AgZn2GaSe4 in I-42m, #121, vacant Se site; DD-RSH-CAM; (2+/0) thermodynamic transition level above the valence band edge: 1.15 eV; (2+/0) thermodynamic transition level below the conduction band edge: 1.23 eV
Ga6GeTe10 in C2, #5; r2SCAN+rVV10; conduction-band density-of-states effective mass: 1.2 m_0; NC (300 K): 3.3e+19 cm⁻³; energy separation between the two lowest conduction bands: 0.13 eV; valence-band hole effective mass: 0.95 m_0; DOS effective mass m*_DOS (holes): 1.4 m_0; effective density of states in the valence band at 300 K: 4e+19 cm⁻³
Sc2WRu3 in Cmmm, #65; r²SCAN; interband contribution to ε2 at 0.5 eV: 30; interband contribution to ε2 at 0.75 eV: 34; interband contribution to ε2 at 1 eV: 29; interband contribution to ε2 at 1.25 eV: 26; interband contribution to ε2 at 1.5 eV: 28; interband contribution to ε2 at 2 eV: 33
CaEuPb2 in P4/mmm, #123; r²SCAN; volume: 30 Å³/atom